Computed values

YAg2Al3 [P6/mmm] | DFT (r2SCAN) | energy above hull: 0.0 meV/atom | cohesive energy: 3.80 eV/atom | states at Fermi level: 0.24 per eV per atom | unenhanced Sommerfeld coefficient: 3.36 mJ/(mol K²) | density: 5.72 g/cm³
AgIn(SeO4)2 [C2/m] | DFT (r2SCAN) | vibrational entropy (50 K): 38 J/(mol K) | vibrational entropy (100 K): 101 J/(mol K) | vibrational entropy (200 K): 205 J/(mol K) | vibrational entropy (298 K): 288 J/(mol K) | vibrational entropy (600 K): 463 J/(mol K) | vibrational entropy (1000 K): 607 J/(mol K)